With r2SCAN, we obtain for Ba2YScO5 (Cmc21) an O 2p orbital occupancy per atom of 5.2 and a mean energy of the filled oxygen 2p states measured from the valence band edge of -1.26 eV.

Calculations on Cs2CoFeSe4 (Fddd, orthorhombic) with r2SCAN+rVV10 yield a Se 4p orbital occupancy per atom of 4.9 and a mean energy of the filled selenium 4p states measured from the valence band edge of -2.55 eV.